First-principles data

Mg2Pd8Si [Immm]; r2SCAN; real part of the dielectric function at 633 nm: -7.4; optical dielectric constant (imaginary part, 633 nm): 21
delta-NaAsSe2; LAK; heat of formation: -0.64 eV atom⁻¹
Cu7Mg3Si4 [C2/m, No. 12]; r2SCAN; volume-specific absorption cross-section σ_abs/V of a small sphere in H₂O (400–700 nm): 16 μm²/μm³; volume-specific absorption cross-section σ_abs/V of a small sphere in H₂O (700–1350 nm): 4.7 μm²/μm³
C16H15NO8 [P-1, No. 2]; r2SCAN+rVV10 shifted to the HSE06 gap; zero-frequency electronic refractive index: 1.79; ε∞: 3.20; n(589 nm): 1.84; long-wavelength Δn: 0.262; birefringence (λ = 589 nm): 0.295; Abbe no.: 19
CdSr2As2 [Cmc2_1, No. 36], (130) facet; r2SCAN+rVV10; surface ionisation energy: 3.46 eV
Zn8AgCa3 [R3m, No. 160]; r2SCAN; ε″ (interband, 0.5 eV): 107; ε″ (interband, 0.75 eV): 59; ε″ (interband, 1 eV): 50; ε″ (interband, 1.25 eV): 42; ε″ (interband, 1.5 eV): 28; ε″ (interband, 2 eV): 16
SnCu4Sc [F-43m, No. 216], (100) facet, outermost layer half a layer of Sc, subsurface 2 Cu; r2SCAN; mean in-plane tensile surface stress: 1.9 N/m
AcPm2Na3Se6 [C2/m, No. 12]; r2SCAN+rVV10 shifted to the HSE06 gap; refractive index n for 589 nm light polarised normal to (001): 2.40; b-axis refractive index at 589 nm: 2.56; refractive index along the a axis at 589 nm: 2.56
BiTeO4 [C2/c, No. 15]; r2SCAN; N(EF): 0.15 per eV per atom
amorphous Si-Ca-Ba-O-N (cation ratio Si:Ca:Ba = 70:24:6, N/(N+O) = 0.68); r2SCAN+rVV10 (remark: a learned potential made the glass); specific mass: 3.17 g/cc
HfSc2O [Cmmm, No. 65]; PBEsol; minimum optical phonon frequency ω_min at the Γ point (imaginary modes negative): 143.8 1/cm; dimensionless electron–phonon coupling λel-ph: 0.531; electron mean free path (EMFP) at 300 K: 2.847 nm
Ta3C2N [P63/mmc], (10-11) surface; r2SCAN; surface energy per unit area: 2.69 J/m2
La8CuAu2 [C2/m]; r2SCAN (remark: metallic, and in good metals electrons carry most of the heat); K/G: 2.22; longitudinal acoustic velocity: 2.73 km/s; transverse acoustic velocity: 1.45 km/s; average sound velocity: 1.62 km/s; Debye temperature θD: 154 K; minimum lattice thermal conductivity: 0.32 W/(m K)
ordered Mg3In0.75Ga0.25 [P4/mmm, No. 123]; r2SCAN; shortest Mg–Ga distance: 3.05 Å; distance between nearest magnesium atoms: 3.05 Å; shortest Mg–In distance: 3.13 Å
Tm2CuS2O14Te2 [P-1, No. 2]; r2SCAN+U; maximum atomic-sphere spin moment excluding 4f moments: 0.72 μB
Ni3As2 [P-4m2, No. 115]; r2SCAN; volumetric mass density: 7.92 g/cc; energy above the lowest-energy combination of other phases: 136 meV atom⁻¹; cohesive energy: 4.09 eV atom⁻¹; DOS at the Fermi level: 0.77 per eV per atom [lab value: Ni3As2 (tetragonal): density 7.86 g/cm³ (273 K)]
ordered Mg0.5Cd0.5O [R-3m, No. 166], Na interstitial; r2SCAN (remark: with one Mg atom pushed out of its site); volume occupied by a single inserted Na atom: 27.7 Å3
AgCu3Sr2P4 [P-4m2, No. 115]; r2SCAN; product of resistivity and electron mean free path along the least favourable axis: 52.4 ×10⁻¹⁶ Ω m²
C16H19BrFeO3 [P21]; r2SCAN+rVV10; me* along b: 15 m_0; electron effective mass me* at 13° from a: 29 m_0
Mn2NbP12 [C2/c, No. 15]; r2SCAN; stiffness coefficient c44: 108 GPa; stiffness coefficient c55: 132 GPa; stiffness coefficient c66: 120 GPa; stiffness coefficient c15: 9.2 GPa; stiffness coefficient c25: 5.0 GPa; stiffness coefficient c35: -8.3 GPa
fct PtCo; AM05 (remark: without LO-TO splitting); highest phonon wavenumber at q = 0 (without LO–TO splitting): 240 1/cm
Sn4PdCo [P4/mmm, No. 123]; r2SCAN; heat of formation: -0.14 eV atom⁻¹
CsRb2K(TeO3)2 [P321]; r2SCAN; average Bader charge of Cs: 0.85 e; average Bader charge of Rb: 0.87 e; average Bader charge of K: 0.88 e; average Bader charge of Te: 2.10 e; average Bader charge of O: -1.28 e
Cm2O2S [P-3m1]; r2SCAN; heat of formation: -3.27 eV atom⁻¹